[LDA] RhPd [P4/mmm, tetragonal]: cell volume = 27.42 Å³, number of formula units Z = 1
[r2SCAN+D3(BJ)] CsZnAs [P6₃/mmc, hexagonal]: cell volume (6 atoms) = 180.5 Å³
[PBEsol] BaHSeI [P6₃mc, hexagonal]: cell volume = 271.3 Å³, number of formula units Z = 2
[AM05] InAl₃BAs₅ [R3m, rhombohedral]: cell volume (hexagonal axes, Z = 3) = 671.5 Å³
[r²SCAN] HfTaMn [I4mm, tetragonal]: cell volume = 98.82 Å³, number of atoms in the cell = 6
[r2SCAN+D3(BJ)] Au5HBr4 [I4/mmm]: cell volume (20 atoms) = 536.4 Å³
[GFN1-xTB (tight binding)] GeSi₂ [C2/m, monoclinic]: cell volume (12 atoms) = 273.0 Å³
[MACE-MPA-0 (machine-learned potential)] Tl₃NbSe₄ [I4̄3m, cubic]: cell volume (16 atoms) = 495.5 Å³
[r²SCAN] Pd₇Ag [Fm3̄m, cubic]: cell volume (Z = 4) = 487.0 Å³
[r2SCAN+rVV10] CuNiCoSnS₄ [P2₁, monoclinic]: cell volume (16 atoms) = 300.3 Å³
[r²SCAN] MgCu2-type SrAl₂ [Fd3̄m, cubic]: cell volume (24 atoms) = 563.5 Å³
[r2SCAN+D3(BJ)-ATM] HfPd₆Zn [P4/mmm, tetragonal]: cell volume = 120.6 Å³, number of formula units Z = 1
[r2SCAN+rVV10] C₁₂H₁₁AgF₃N₃O₃S₂ [P1̄, triclinic]: cell volume (Z = 2) = 749.7 Å³
[PBEsol] rock-salt CaSe [Fm3̄m, cubic]: cell volume (Z = 4) = 202.1 Å³, volume per atom = 25.26 Å³
[r²SCAN] LiReO4 [P42/nmc]: cell volume = 708.5 Å³, number of formula units Z = 8
[PBEsol] MgZn₂WP₄ [I4̄2m, tetragonal]: cell volume = 336.2 Å³, number of formula units Z = 2